Crystal & Space group & Theory & Remark & Result \\
\hline
schafarzikite-type NiSb$_2$O$_4$ & - & r2SCAN+U & - & maximum local magnetic moment 1.70 μB; saturation magnetisation μ_0M_s 0.00 T; energy by which FM order is favored over the best competing order -6 meV per magnetic atom \\
Fe4(PO4)3 & Cc & r2SCAN+U & - & maximum local magnetic moment 3.98 μB; saturation magnetisation μ_0M_s 0.00 T; energy by which FM order is favored over the best competing order -17 meV per magnetic atom \\
Mn$_2$CoRhAs$_2$ & Pm, monoclinic & r2SCAN & - & maximum local magnetic moment 3.91 μB; saturation magnetisation μ_0M_s 0.92 T; absolute value of the spin polarization at E$_F$ 17 %; energy by which FM order is favored over the best competing order 8 meV per magnetic atom \\
Mn11GaGe11O33(BO3) & P1 & r2SCANh & the magnetic order is undecided & maximum local magnetic moment 4.29 μB; saturation magnetisation μ_0M_s 0.08 T; energy by which FM order is favored over the best competing order -17 meV per magnetic atom \\
Bi$_2$IrO$_7$ & Pc, monoclinic & r2SCAN+rVV10 & the magnetic order is undecided & maximum local magnetic moment 0.79 μB; saturation magnetisation μ_0M_s 0.05 T; absolute value of the spin polarization at E$_F$ 17 % \\
LaNiO3 & Pnma & r2SCAN & - & maximum local magnetic moment 0.98 μB; saturation magnetisation μ_0M_s 0.21 T; absolute value of the spin polarization at E$_F$ 100 %; energy by which FM order is favored over the best competing order 12 meV per magnetic atom \\
PbAu$_2$O$_5$ & P1, triclinic & r2SCAN+rVV10 & - & maximum local magnetic moment 0.58 μB; saturation magnetisation μ_0M_s 0.00 T; energy by which FM order is favored over the best competing order -9 meV per magnetic atom \\
Cu$_3$SiO$_4$ & I$\bar{4}$2m, tetragonal & r2SCAN+U+rVV10 & - & maximum local magnetic moment 0.55 μB; saturation magnetisation μ_0M_s 0.00 T; energy by which FM order is favored over the best competing order -4 meV per magnetic atom \\
MnWO4(SeO3) & #147 & r2SCAN+U+rVV10 & - & maximum local magnetic moment 2.64 μB; saturation magnetisation μ_0M_s 0.00 T; energy by which FM order is favored over the best competing order -6 meV per magnetic atom \\
Cu2PtRuO5 & Pm & r2SCAN & - & maximum local magnetic moment 0.82 μB; saturation magnetisation μ_0M_s 0.02 T; absolute value of the spin polarization at E$_F$ 35 % \\
AgCuSF$_6$ & P1, triclinic & r2SCAN+rVV10 & - & maximum local magnetic moment 0.74 μB; saturation magnetisation μ_0M_s 0.00 T; energy by which FM order is favored over the best competing order -33 meV per magnetic atom \\
stoiberite (Cu$_5$V$_2$O$_{10}$) & - & r2SCAN+U & - & maximum local magnetic moment 0.70 μB; saturation magnetisation μ_0M_s 0.00 T; energy by which FM order is favored over the best competing order -9 meV per magnetic atom \\
Gd$_2$IrHg & P4/mmm, tetragonal & r2SCAN+rVV10 & - & maximum local magnetic moment 7.10 μB; saturation magnetisation μ_0M_s 1.84 T; absolute value of the spin polarization at E$_F$ 7 %; energy by which FM order is favored over the best competing order 6 meV per magnetic atom \\
TlOsO$_3$ & P6$_3$/mmc, hexagonal & r2SCAN & - & maximum local magnetic moment 0.91 μB; saturation magnetisation μ_0M_s 0.00 T; energy by which FM order is favored over the best competing order -136 meV per magnetic atom \\
Mn$_2$Te$_3$ & P$\bar{3}$1c, trigonal & r2SCAN & - & maximum local magnetic moment 4.18 μB; saturation magnetisation μ_0M_s 0.70 T; absolute value of the spin polarization at E$_F$ 94 %; energy by which FM order is favored over the best competing order 51 meV per magnetic atom \\
Ca3Co3Fe2O12 & Ia-3d & r2SCAN+U & - & maximum local magnetic moment 3.51 μB; saturation magnetisation μ_0M_s 0.95 T \\
AgFeS$_2$ & Pna2$_1$, orthorhombic & r2SCAN & - & maximum local magnetic moment 3.39 μB; saturation magnetisation μ_0M_s 0.00 T; energy by which FM order is favored over the best competing order -505 meV per magnetic atom \\
Fe$_5$Si$_2$B & I4/mcm, tetragonal & PBEsol & the magnetic order is undecided & maximum local magnetic moment 1.80 μB; saturation magnetisation μ_0M_s 1.12 T; absolute value of the spin polarization at E$_F$ 36 %; energy by which FM order is favored over the best competing order 0.0 meV per magnetic atom \\
VWAsP & Pmn21 & r2SCAN+rVV10 & - & maximum local magnetic moment 0.79 μB; saturation magnetisation μ_0M_s 0.00 T; absolute value of the spin polarization at E$_F$ 0.00 %; energy by which FM order is favored over the best competing order -11 meV per magnetic atom \\
Fe$_2$In$_3$GaO$_9$ & Cmcm, orthorhombic & r2SCAN+U & - & maximum local magnetic moment 3.87 μB; saturation magnetisation μ_0M_s 0.00 T; energy by which FM order is favored over the best competing order -141 meV per magnetic atom \\
ZrVO$_3$ & R3c, rhombohedral & r2SCAN+U & - & maximum local magnetic moment 2.12 μB; saturation magnetisation μ_0M_s 0.00 T; energy by which FM order is favored over the best competing order -51 meV per magnetic atom \\
Ba$_2$CuGa$_3$ & P$\bar{6}$m2, hexagonal & r2SCAN+rVV10 & the magnetic order is undecided & maximum local magnetic moment 0.05 μB; saturation magnetisation μ_0M_s 0.02 T; absolute value of the spin polarization at E$_F$ 14 % \\
Rh2Pt5 & C2/m & r2SCAN & - & maximum local magnetic moment 1.04 μB; saturation magnetisation μ_0M_s 0.45 T; absolute value of the spin polarization at E$_F$ 4 %; energy by which FM order is favored over the best competing order 32 meV per magnetic atom \\
MnFeGe2 & P21 & r2SCAN & - & maximum local magnetic moment 2.99 μB; saturation magnetisation μ_0M_s 1.02 T; absolute value of the spin polarization at E$_F$ 2 %; energy by which FM order is favored over the best competing order 9 meV per magnetic atom \\
ZnCo$_3$Fe$_8$O$_{16}$ & Cm, monoclinic & r2SCAN+U & - & maximum local magnetic moment 3.97 μB; saturation magnetisation μ_0M_s 0.74 T; energy by which FM order is favored over the best competing order -171 meV per magnetic atom \\
LaEuSbTe & P4/mmm & r2SCANh & the magnetic order is undecided & maximum local magnetic moment 6.93 μB; saturation magnetisation μ_0M_s 0.00 T \\
TiAg & P$\bar{3}$m1, trigonal & r2SCAN & - & maximum local magnetic moment 0.49 μB; saturation magnetisation μ_0M_s 0.00 T; absolute value of the spin polarization at E$_F$ 0.00 %; energy by which FM order is favored over the best competing order -8.1 meV per magnetic atom \\
MnRh$_3$Sb$_4$ & P2$_1$, monoclinic & r2SCAN+rVV10 & - & maximum local magnetic moment 3.66 μB; saturation magnetisation μ_0M_s 0.00 T; absolute value of the spin polarization at E$_F$ 0.00 %; energy by which FM order is favored over the best competing order -38 meV per magnetic atom \\
Co2Ni4Cu & R-3m & r2SCAN & the magnetic order is undecided & maximum local magnetic moment 2.00 μB; saturation magnetisation μ_0M_s 1.01 T; absolute value of the spin polarization at E$_F$ 69 %; energy by which FM order is favored over the best competing order 1 meV per magnetic atom \\
LiBa$_4$MnWTeO$_{12}$ & Cm, monoclinic & r2SCAN+U & the magnetic order is undecided & maximum local magnetic moment 3.35 μB; saturation magnetisation μ_0M_s 0.17 T; energy by which FM order is favored over the best competing order 0.0 meV per magnetic atom \\
Ca$_4$O$_3$ & P4/nmm, tetragonal & r2SCAN & the magnetic order is undecided & maximum local magnetic moment 0.09 μB; saturation magnetisation μ_0M_s 0.02 T; absolute value of the spin polarization at E$_F$ 46 % \\
TiCo$_7$ & Fm$\bar{3}$m, cubic & r2SCAN & - & maximum local magnetic moment 2.05 μB; saturation magnetisation μ_0M_s 1.36 T; absolute value of the spin polarization at E$_F$ 71 %; energy by which FM order is favored over the best competing order 123 meV per magnetic atom \\